[DFT (r2SCAN)] CaAg2Zn9 [I41/amd]: cell volume (48 atoms) = 783.8 Å³
[DFT (r2SCAN)] Re3CoOs [P21/m]: cell volume V = 136.9 Å³, number of formula units Z = 2, volume per atom = 13.69 Å³
[r2SCAN+rVV10] Th2CCl2 [P-3m1]: cell volume = 120.9 Å³, number of atoms in the cell = 5
[r2SCANh] BaErAl3SiO3N4 [P63mc]: unit cell volume (Z = 2) = 321.4 Å³, volume per atom = 12.36 Å³
[DFT-PBEsol] NiPdPt6Ge4 [Pm]: conventional cell volume (Z = 1) = 179.6 Å³
[HSEsol+SOC] AuIn [P63/mmc]: unit cell volume (4 atoms) = 86.02 Å³
[PBE+D3(BJ)] Cs2Zn3N2O [P6/mmm]: unit-cell volume (8 atoms) = 233.2 Å³
[r2SCAN+rVV10] Li5AsO [Pnma]: volume of the conventional unit cell (28 atoms) = 339.1 Å³